Calculated properties

hcp Sc in P6₃/mmc / r²SCAN, with independent particles / film's extinction coefficient k at 365 nm: 2.30 / film's refractive index n at 365 nm: 1.41
Y₅Ge₂Te₂ in Cmce / r²SCAN, with independent particles / film's extinction coefficient k at 365 nm: 1.69 / film's refractive index n at 365 nm: 2.57